According to PBE, AlCoPtRu2 (space group I4mm, No. 107) (remark: doubtful: it relaxed to a cell whose proportions differ from the given one's by over 8%) has a unit-cell volume of 135.9 Å³, a number of formula units Z of 2 and a volume per atom of 13.59 Å³.

According to PBE, cesium tetrabromocadmate (space group P2_1/m, No. 11) has a unit-cell volume (14 atoms) of 635.7 Å³.

According to LDA, Hf3O8W (space group P-4m2, No. 115) has a unit-cell volume of 122.5 Å³, a number of formula units Z of 1 and a volume per atom of 10.21 Å³.

At the r2SCAN level, ruthenium dioxide (space group P4_2/mnm, No. 136) shows a unit-cell volume (Z = 2) of 62.88 Å³.

At the r2SCAN level, PbHgHF6 (space group P1) shows a unit-cell volume of 125.3 Å³ and a number of formula units Z of 1.

According to r2SCAN+rVV10, CrNp3Rb3Se8 (space group R-3m, No. 166) has a unit-cell volume (hexagonal axes, Z = 3) of 1425 Å³.

At the r2SCAN level, Ag2CdGeS3Te (space group Pc, No. 7) shows a unit-cell volume (16 atoms) of 398.9 Å³.

At the TM level, AlCLi (space group F-43m, No. 216) shows a unit-cell volume (12 atoms) of 115.6 Å³.

According to optB86b-vdW, Na6OS8Si3 (space group P2_1/c, No. 14) has a unit-cell volume of 1560 Å³ and a number of formula units Z of 4.

According to r2SCAN, Ga3Al2P2N3 (space group R3m) has a unit-cell volume (hexagonal axes, 30 atoms) of 433.4 Å³.

According to PBEsol, Cs3VO2S2 (space group Imm2) has a unit-cell volume (Z = 2) of 509.6 Å³ and a volume per atom of 31.85 Å³.

At the EAM (force field) level, FePd8 (space group I4/mmm, No. 139) shows a unit-cell volume of 259.1 Å³ and a number of atoms in the cell of 18.

According to PET-OMAD-S (machine-learned potential), CdMg2 (space group C2/c, No. 15) has a unit-cell volume (12 atoms) of 252.0 Å³.

At the r2SCAN+rVV10 level, BaBiS2Te (space group P2_1/m, No. 11) shows a unit-cell volume (Z = 2) of 297.0 Å³.

According to MACE-MPA-0 (machine-learned potential), zinc-blende magnesium selenide (space group F-43m, No. 216) has a unit-cell volume of 216.7 Å³ and a number of formula units Z of 4.

According to PBEsol, MoTiSi3C5 (space group P3m1) has a unit-cell volume (Z = 1) of 113.0 Å³ and a volume per atom of 11.30 Å³.

At the HSEsol level, BaCd2P2 (space group I4/mmm) shows a unit-cell volume (Z = 2) of 239.5 Å³.

At the r2SCAN level, columbite-type calcium metaniobate shows a unit-cell volume (36 atoms) of 452.5 Å³.

According to r2SCAN, europium(II) metaborate (space group R-3, No. 148) has a unit-cell volume (hexagonal axes) of 775.5 Å³, a number of atoms in the cell of 63 and a volume per atom of 12.31 Å³.

According to rigid-ion Morse (force field), BaO7Ti2Zr (space group C2, No. 5) has a unit-cell volume (22 atoms) of 334.7 Å³.

At the r2SCAN+rVV10 level, Sr4FeO5 (space group C2) shows a unit-cell volume of 314.0 Å³ and a number of atoms in the cell of 20.

At the r2SCAN+rVV10 level, Bi4O4ICl3 (space group P4mm) shows a unit-cell volume of 240.7 Å³ and a number of formula units Z of 1.

At the r2SCAN+rVV10 level, Fe5Ni7 (space group C2/m, No. 12) shows a unit-cell volume of 263.5 Å³ and a number of formula units Z of 2.

According to HSE06, MgCdHg2S4 (space group Pmm2) has a unit-cell volume of 200.2 Å³, a number of formula units Z of 1 and a volume per atom of 25.03 Å³.